When Rb2CuAuF6 (I4/mmm) is calculated with DFT (r2SCAN), the mean Bader basin volume (Rb) is 24.6 Å³, the mean Bader basin volume (Cu) is 8.7 Å³, the mean Bader basin volume (Au) is 18.6 Å³ and the mean Bader basin volume (F) is 14.1 Å³. We ran DFT (r2SCAN) on Li5NbO5 (C2/c) and found that its mean Bader basin volume (Li) is 3.1 Å³, its mean Bader basin volume (Nb) is 10.4 Å³ and its mean Bader basin volume (O) is 17.3 Å³. We ran r²SCAN+rVV10 on TaSe2Br2 (P-1) and found that its mean Bader basin volume (Ta) is 13.2 Å³, its mean Bader basin volume (Se) is 27.0 Å³ and its mean Bader basin volume (Br) is 31.1 Å³. We ran DFT (r2SCAN) on Y2AuAs (Cmcm) and found that its mean Bader basin volume (Y) is 16.0 Å³, its mean Bader basin volume (Au) is 32.6 Å³ and its mean Bader basin volume (As) is 33.6 Å³. When TlMoBr6 (P-1) is calculated with r²SCAN+U+rVV10, the mean Bader basin volume (Tl) is 21.2 Å³, the mean Bader basin volume (Mo) is 15.0 Å³ and the mean Bader basin volume (Br) is 32.9 Å³. When Ba2Pt8P (Amm2) is calculated with DFT (r2SCAN), the mean Bader basin volume (Ba) is 21.8 Å³, the mean Bader basin volume (Pt) is 19.6 Å³ and the mean Bader basin volume (P) is 13.0 Å³. When WAlGe (P3212) is calculated with DFT (r2SCAN), the mean Bader basin volume (W) is 20.9 Å³, the mean Bader basin volume (Al) is 6.4 Å³ and the mean Bader basin volume (Ge) is 17.4 Å³. When C26H36MnN2O14 (P-1) is calculated with r²SCAN+rVV10, the mean Bader basin volume (N) is 15.3 Å³, the mean Bader basin volume (H) is 4.1 Å³, the mean Bader basin volume (Mn) is 10.1 Å³, the mean Bader basin volume (C) is 9.8 Å³ and the mean Bader basin volume (O) is 17.1 Å³. We ran DFT (r2SCAN) on Ti4MoC5 (R-3m) and found that its mean Bader basin volume (Ti) is 7.8 Å³, its mean Bader basin volume (Mo) is 10.9 Å³ and its mean Bader basin volume (C) is 11.9 Å³. We ran r²SCAN+U on K2Fe(CO3)(PO4) (P21/m) and found that its mean Bader basin volume (K) is 18.8 Å³, its mean Bader basin volume (Fe) is 8.1 Å³, its mean Bader basin volume (C) is 3.4 Å³, its mean Bader basin volume (P) is 2.9 Å³ and its mean Bader basin volume (O) is 16.2 Å³. We ran DFT (r2SCAN) on CaCu4Ge2 (R-3m) and found that its mean Bader basin volume (Ca) is 14.3 Å³, its mean Bader basin volume (Cu) is 13.0 Å³ and its mean Bader basin volume (Ge) is 22.8 Å³. We ran DFT (r2SCAN) on CmSiBO5 (P31) and found that its mean Bader basin volume (Cm) is 16.7 Å³, its mean Bader basin volume (Si) is 2.8 Å³, its mean Bader basin volume (B) is 1.1 Å³ and its mean Bader basin volume (O) is 13.6 Å³.